Simulation summary

Fe$_{9}$MnN$_{3}$Ti$_{2}$ in P$\bar{3}$m1 | MACE-MPA-0 (machine-learned potential) | volume of the unit cell: 161.1 Å³ | number of atoms in the cell: 15
MgO in Fm-3m | r²SCANh | volume of the unit cell: 73.68 Å³ | number of formula units Z: 4 | volume per atom: 9.210 Å³
InLiO$_{6}$Si$_{2}$ pyroxene | r2SCAN meta-GGA | volume of the unit cell: 450.8 Å³ | number of formula units Z: 4 | volume per atom: 11.27 Å³
Ba2SrTi3O9 in Cmmm | SevenNet-l3i5 (machine-learned potential) | volume of the unit cell: 385.4 Å³ | number of formula units Z: 2
NiRu$_{3}$W$_{2}$ in P1 | HSE06 hybrid DFT | volume of the unit cell (Z = 1): 82.80 Å³
CsNaCd2P2 in P4mm | DFT (PBEsol) | volume of the unit cell: 161.6 Å³ | number of atoms in the cell: 6 | volume per atom: 26.94 Å³
CuO$_{4}$Sn$_{3}$ in P4mm | rev-vdW-DF2 | volume of the unit cell (8 atoms): 134.1 Å³
MgOSc$_{3}$ in Pm$\bar{3}$m | DFT (PBEsol) | volume of the unit cell: 87.56 Å³ | number of atoms in the cell: 5
Ag$_{3}$Pt in Pm$\bar{3}$m | r²SCAN+rVV10 | volume of the unit cell (Z = 1): 65.78 Å³
NaNb$_{4}$SeTa$_{12}$TeW$_{5}$ in P4/nmm | r2SCAN meta-GGA | volume of the unit cell: 872.6 Å³ | number of formula units Z: 2 | volume per atom: 18.18 Å³
HfO$_{4}$W in I$\bar{4}$m2 | DFT (PBE) | volume of the unit cell (12 atoms): 153.3 Å³
zirconium diselenide (ZrSe$_{2}$) in R3m | r²SCAN+D3(BJ) | volume of the unit cell (hexagonal axes): 229.1 Å³ | number of formula units Z: 3
IIn$_{2}$N in P$\bar{6}$m2 | vdW-DF | volume of the unit cell (Z = 2): 262.2 Å³ | volume per atom: 32.77 Å³
Cs$_{3}$KO$_{8}$ in C2 | r2SCAN meta-GGA | volume of the unit cell: 499.0 Å³ | number of atoms in the cell: 24
HfZn$_{5}$ in Cmmm | r2SCAN meta-GGA | volume of the unit cell (12 atoms): 184.3 Å³
Bi3InN4 in Pm-3m | LAK | volume of the unit cell (8 atoms): 131.9 Å³
NbPt$_{3}$Ta in Cmcm | PET-OMAD-S (machine-learned potential) | volume of the unit cell: 314.7 Å³ | number of atoms in the cell: 20 | volume per atom: 15.74 Å³
antimony (Sb) in Pm$\bar{3}$m | PET-OMAD-S (machine-learned potential) | volume of the unit cell: 28.68 Å³ | number of atoms in the cell: 1
AlGaN$_{3}$Sc in P3m1 | DFT (PBEsol) | volume of the unit cell: 71.98 Å³ | number of atoms in the cell: 6
Hg$_{4}$Po$_{3}$Te in Pm | r²SCAN+rVV10 | volume of the unit cell: 267.1 Å³ | number of formula units Z: 1
GeO2 in C2 | DFT-LDA | volume of the unit cell (24 atoms): 438.7 Å³ | volume per atom: 18.28 Å³
Pb4SSeTe2 in C2 | GFN1-xTB (tight binding) | volume of the unit cell (32 atoms): 891.0 Å³
GeLi$_{8}$O$_{8}$Pb in Amm2 | SevenNet-0 (machine-learned potential) | volume of the unit cell: 386.1 Å³ | number of atoms in the cell: 36 | volume per atom: 10.72 Å³
omega-phase titanium | HSE06 hybrid DFT | volume of the unit cell: 50.79 Å³ | number of atoms in the cell: 3
YCu in Cmcm | optB88-vdW | volume of the unit cell: 172.7 Å³ | number of formula units Z: 4 | volume per atom: 21.59 Å³
K2ZnPF in P63/mmc | r²SCAN+rVV10 | volume of the unit cell: 217.7 Å³ | number of formula units Z: 2
Ag$_{2}$AlGaTe$_{4}$ in I$\bar{4}$ | PBE+D3 | volume of the unit cell: 495.1 Å³ | number of formula units Z: 2
IrSb$_{2}$Zr$_{6}$ in P$\bar{6}$2m | PET-OMat-S (machine-learned potential) | volume of the unit cell (Z = 1): 197.9 Å³
BC$_{3}$Mn$_{8}$ in P422 | r2SCAN meta-GGA | volume of the unit cell: 100.7 Å³ | number of atoms in the cell: 12 | volume per atom: 8.394 Å³
ZrNb2RuSi4 in Pm | DFT (PBEsol) | volume of the unit cell (8 atoms): 120.9 Å³ | volume per atom: 15.11 Å³
Cd$_{2}$Hg$_{2}$S$_{3}$Se$_{5}$Zn$_{4}$ in Pm | Stillinger-Weber (force field) | volume of the unit cell: 385.3 Å³ | number of atoms in the cell: 16
Fe$_{3}$Rh in Pm$\bar{3}$m | rSCAN (remark: not the ground state) | volume of the unit cell (4 atoms): 51.30 Å³